DFT results

[r2SCAN] NbSn2 (No. 70): mean atoms-in-molecules (AIM) charge on Nb = 0.60 e, mean atoms-in-molecules (AIM) charge on Sn = -0.30 e